dimagnesium iron hexahydride (Mg₂FeH₆) [Fm3̄m, no. 225]
functional: DFT-HSE06
computed minimum vertical gap between the valence and conduction bands: 4.25 eV
computed band gap including spin-orbit coupling: 4.22 eV

RaTi(BO3)2 [R-3m]
functional: DFT-HSE06
computed minimum vertical gap between the valence and conduction bands: 3.88 eV
computed band gap including spin-orbit coupling: 3.88 eV
computed smallest direct gap including spin–orbit coupling (SOC): 3.88 eV

VAgCaO₄ [Pnma, no. 62]
functional: GW (G0W0 from r2SCAN)
computed minimum vertical gap between the valence and conduction bands: 4.35 eV
Z factor at the valence band edge: 0.75
Z_CBM: 0.76
computed band gap including spin-orbit coupling: 4.11 eV
computed smallest direct gap including spin–orbit coupling (SOC): 4.32 eV

UTaO5 [Pbcm]
functional: r2SCAN+U
computed minimum vertical gap between the valence and conduction bands: 1.87 eV

PaAc₂TlS₆ [R3, no. 146]
functional: DFT-HSE06
computed minimum vertical gap between the valence and conduction bands: 2.55 eV
computed band gap including spin-orbit coupling: 2.26 eV
computed smallest direct gap including spin–orbit coupling (SOC): 2.30 eV

CuCsCl₆ [P1̄, no. 2]
functional: DFT-HSE06
computed minimum vertical gap between the valence and conduction bands: 1.97 eV
computed band gap including spin-orbit coupling: 1.75 eV

beta-beryllium monoxide
functional: DFT-HSE06
computed minimum vertical gap between the valence and conduction bands: 9.13 eV
observed: BeO (wurtzite, P63mc): band gap 10.63 eV (77 K, direct)

LiBrO₃ [P2₁, no. 4]
functional: DFT-HSE06
computed minimum vertical gap between the valence and conduction bands: 6.60 eV
computed band gap including spin-orbit coupling: 6.41 eV

TaCr₃Ag₂S₈ [P2/m, no. 10]
functional: DFT-HSE06
computed minimum vertical gap between the valence and conduction bands: 1.38 eV
computed band gap including spin-orbit coupling: 1.35 eV

Mn₄O₈H₃ [Cm, no. 8]
functional: r2SCAN+U
computed minimum vertical gap between the valence and conduction bands: 0.53 eV

Al₃BC₃ [P6₃cm, no. 185]
functional: DFT-HSE06
computed minimum vertical gap between the valence and conduction bands: 3.12 eV
computed band gap including spin-orbit coupling: 2.58 eV

Si₂PoSe₃ [Cm, no. 8]
functional: DFT-HSE06
computed minimum vertical gap between the valence and conduction bands: 1.88 eV
computed band gap including spin-orbit coupling: 1.73 eV
computed smallest direct gap including spin–orbit coupling (SOC): 1.90 eV

Zn3BeSe4 [I-42m]
functional: DFT-HSE06
computed minimum vertical gap between the valence and conduction bands: 3.04 eV

VFeSe₂ [P2₁/c, no. 14]
functional: DFT-HSE06
computed minimum vertical gap between the valence and conduction bands: 1.00 eV

Ta₂Ti₂O₉ [P2/m, no. 10]
functional: DFT-HSE06
computed minimum vertical gap between the valence and conduction bands: 3.74 eV

CeNa₂Rb₂Se₄ [C2/m, no. 12]
functional: DFT-HSE06
computed minimum vertical gap between the valence and conduction bands: 1.94 eV
computed band gap including spin-orbit coupling: 1.63 eV
computed smallest direct gap including spin–orbit coupling (SOC): 1.83 eV

Nb₃UCs₂O₁₂ [R3̄m, no. 166]
functional: DFT-HSE06
computed minimum vertical gap between the valence and conduction bands: 0.39 eV

FeSrKF₆ [P312, no. 149]
functional: r2SCAN+U
computed minimum vertical gap between the valence and conduction bands: 4.17 eV

CsCaTmCl6 [P312]
functional: DFT-HSE06
remark: 4f levels left out
computed minimum vertical gap between the valence and conduction bands: 7.21 eV

stannite-type copper cadmium tin sulphide
functional: DFT-HSE06
computed minimum vertical gap between the valence and conduction bands: 1.09 eV
observed: band gap 1.29 eV (stannite, direct)

V₂TiO₄ [P2/m, no. 10]
functional: r2SCAN+U
computed minimum vertical gap between the valence and conduction bands: 0.67 eV

Ca₂TeO₅ [C2/c, no. 15]
functional: DFT-HSE06
computed minimum vertical gap between the valence and conduction bands: 4.53 eV
computed band gap including spin-orbit coupling: 4.24 eV
computed smallest direct gap including spin–orbit coupling (SOC): 4.54 eV

Hg2CdTe2Se [Cmc21]
functional: DFT-HSE06
computed minimum vertical gap between the valence and conduction bands: 0.42 eV
computed band gap including spin-orbit coupling: 0.19 eV

tetragonal bismuth(III) oxyiodide [P4/nmm, no. 129]
functional: r2SCAN+rVV10
computed minimum vertical gap between the valence and conduction bands: 2.18 eV
computed band gap including spin-orbit coupling: 1.48 eV
observed: smallest direct gap 1.94 eV (298 K, optical absorption), band gap 1.7 eV (tetragonal)